Simulation summary

When Li2NbO2F (P63/mmc) is calculated with r2SCAN, quasi-harmonic to first order, at constant pressure, the heat capacity at constant pressure at 300 K by r2SCAN is 118.8 J/(mol K). We ran r2SCAN, quasi-harmonic to first order, at constant pressure on Ba2LaSbO6 (No. 148) and found that its heat capacity at constant pressure at 300 K by r2SCAN is 211 J/(mol K). When B1 lithium fluoride (LiF) is calculated with r2SCAN, quasi-harmonic to first order, at constant pressure, with the electrons' part, if any, the heat capacity at constant pressure at 300 K by r2SCAN is 42.8 J/(mol K). Experimentally, it has a heat capacity of 41.92 J/(mol K) (293 K). When HfMoAl (No. 63) is calculated with r2SCAN, quasi-harmonic to first order, at constant pressure, with the electrons' part, if any, the heat capacity at constant pressure at 300 K by r2SCAN is 70.8 J/(mol K). We ran r2SCAN, quasi-harmonic to first order, at constant pressure on calcite-type AlBO3 (R-3c) and found that its heat capacity at constant pressure at 300 K by r2SCAN is 70.0 J/(mol K).